| compound | space group | method | total spin moment per formula unit [μB] |
|---|---|---|---|
| MgCdSi<sub>2</sub>P<sub>4</sub> | I-4 | r²SCANh | 0.00 |